{"formula": "rhombohedral BaBiO₃", "case": "(11-20) slab, terminated by O over O and O, from the bulk band edges", "xc": "hybrid DFT (HSE06)", "surface ionization potential [eV]": 5.05}